First-principles data

* tetragonal Ho$_{3}$Al$_{2}$ (space group P4$_{2}$/mnm, tetragonal): PET-OMat corrected by r2SCAN, by thermodynamic integration heat of fusion by a potential corrected by DFT 74.0 kJ/mol, volume change on fusion from a machine-learning potential with DFT corrections 2.0 %, T$_{m}$ 1328 K